HSE06 gives monoclinic KTl$_{2}$Pt$_{2}$Ir$_{3}$Te$_{10}$ (C2/m) (temperature: 300) a share of the heat-carrying phonons' scattering that is by four-phonon collisions at 300 K by the Boltzmann equation in HSE06 of 26.1 % and a free path beyond which half of the heat is carried at 300 K by the Boltzmann equation in HSE06 of 3.6 nm.